Computed values

At the r2SCAN meta-GGA level, antiperovskite Co<sub>3</sub>SnC (Pm-3m, no. 221) shows a total spin moment per formula unit of 2.89 μB. According to r2SCAN meta-GGA, ZrS (P4/nmm) has a magnetic moment of 0.00 μB per formula unit. At the r2SCAN+rVV10 level, Pd<sub>2</sub>SnRuTe<sub>6</sub> (P2<sub>1</sub>/c, no. 14) shows a net moment of 0.00 μB/formula unit. According to DFT-LDA, Ru4IrCoSi2 (P-4m2) has a magnetic moment per formula unit of 0.06 μB. According to r2SCAN meta-GGA, Ni<sub>2</sub>SnO<sub>4</sub> (Fd-3m, no. 227) has a magnetic moment of 0.00 μB per formula unit. According to r2SCAN+U, LiMg<sub>14</sub>Ni<sub>4</sub>TcO<sub>20</sub> (P2/m, no. 10) has a total spin moment of 1.00 μB per formula unit. According to r2SCAN meta-GGA, KRh<sub>2</sub>O<sub>4</sub> (Pm, no. 6) has a total magnetic moment of 0.00 μB/formula unit. According to PBE+D3, CuHg(SeO3)2 (P21/c) (remark: in its own antiferromagnetic order) has a total magnetic moment of 0.00 μB per formula unit.